Computed values

When Li2MnSbSe4 in P2/m is calculated with r2SCAN, the plasma frequency is 2.19 eV, the rms Fermi velocity is 3.02 ×10⁵ m/s, the resistivity times mean free path is 32.5 ×10⁻¹⁶ Ω m², the lowest plasma frequency is 1.73 eV, the highest plasma frequency is 2.51 eV and the resistivity times mean free path along best axis is 25.3 ×10⁻¹⁶ Ω m².

When Nb5Fe6Al in Immm, No. 71 is calculated with r2SCAN, the plasma frequency is 2.18 eV, the rms Fermi velocity is 1.96 ×10⁵ m/s, the resistivity times mean free path is 22.2 ×10⁻¹⁶ Ω m², the lowest plasma frequency is 2.05 eV, the highest plasma frequency is 2.35 eV and the resistivity times mean free path along best axis is 19.9 ×10⁻¹⁶ Ω m².

When Th3AuC in Cmcm is calculated with r2SCAN, the plasma frequency is 3.41 eV, the rms Fermi velocity is 3.87 ×10⁵ m/s, the resistivity times mean free path is 17.2 ×10⁻¹⁶ Ω m², the lowest plasma frequency is 2.99 eV, the highest plasma frequency is 3.92 eV and the resistivity times mean free path along best axis is 12.7 ×10⁻¹⁶ Ω m².

We ran r2SCAN on Ca2Zn2Ga in C2/c, No. 15 and found that its plasma frequency is 3.12 eV, its rms Fermi velocity is 4.93 ×10⁵ m/s, its resistivity times mean free path is 26.7 ×10⁻¹⁶ Ω m², its lowest plasma frequency is 3.00 eV, its highest plasma frequency is 3.32 eV and its resistivity times mean free path along best axis is 24.5 ×10⁻¹⁶ Ω m².

We ran r2SCAN on PtIn3Ga in C2/m, No. 12 and found that its plasma frequency is 5.36 eV, its rms Fermi velocity is 8.38 ×10⁵ m/s, its resistivity times mean free path is 15.2 ×10⁻¹⁶ Ω m², its lowest plasma frequency is 4.85 eV, its highest plasma frequency is 5.93 eV and its resistivity times mean free path along best axis is 12.7 ×10⁻¹⁶ Ω m².

When La3IrGa3 in C2/m, No. 12 is calculated with r2SCAN, the plasma frequency is 2.34 eV, the rms Fermi velocity is 2.59 ×10⁵ m/s, the resistivity times mean free path is 25.0 ×10⁻¹⁶ Ω m², the lowest plasma frequency is 2.27 eV, the highest plasma frequency is 2.43 eV and the resistivity times mean free path along best axis is 23.3 ×10⁻¹⁶ Ω m².

We ran r2SCAN on Mn3Co in Immm, No. 71 and found that its plasma frequency is 3.08 eV, its rms Fermi velocity is 3.01 ×10⁵ m/s, its resistivity times mean free path is 18.0 ×10⁻¹⁶ Ω m², its lowest plasma frequency is 2.70 eV, its highest plasma frequency is 3.54 eV and its resistivity times mean free path along best axis is 16.4 ×10⁻¹⁶ Ω m².

When Cu6TiTaS8 in P-4m2, No. 115 is calculated with r2SCAN, the plasma frequency is 1.53 eV, the rms Fermi velocity is 1.73 ×10⁵ m/s, the resistivity times mean free path is 39.3 ×10⁻¹⁶ Ω m², the lowest plasma frequency is 1.52 eV, the highest plasma frequency is 1.55 eV and the resistivity times mean free path along best axis is 37.7 ×10⁻¹⁶ Ω m².